crystal  space group  method  mean plasma frequency [eV]
MoTaTi  C2/m  r2SCAN, from the Fermi surface  4.08
ZnPtSr  Pnma  r2SCAN, from the Fermi surface  4.13
γ-molybdenum monocarbide  P-6m2  r2SCAN, from the Fermi surface  4.23